According to r2SCAN, BaPdGa4 [No. 51] has an imaginary part of the dielectric constant due to interband transitions at 3 eV of 14 and an imaginary part of the dielectric constant due to interband transitions at 5 eV of 5.6.
At the r2SCAN level, Rb3TaH8 [No. 15] shows a ΔE_hull of 0.0 meV/atom, a cohesive energy of 2.68 eV atom⁻¹, a ρ_calc of 3.86 g/cm³ and a formation energy E_f calculated with spin–orbit coupling (SOC) of -0.275 eV atom⁻¹.